Simulation summary

GGA-PBE run on rhombohedral GaV4Se8 finished: net moment per formula unit = 1.00 μB
HSE run on orthorhombic Ta4Nb8O28ClF3 (Cmmm) finished: net moment per formula unit = 0.00 μB